Computed values

Within GGA-PBEsol, La3ScN in Pm-3m is found to have a Drude plasma energy (mean over directions) of 4.398 eV, a resistivity times mean free path, ρλ (mean over directions) of 10.84 10⁻¹⁶ Ω m², a Poisson's ratio (Hill average) of 0.262, a longitudinal speed of sound in a polycrystal of 4.222 km/s, a transverse speed of sound in a polycrystal of 2.398 km/s and an elastic Debye temperature of 266.8 K.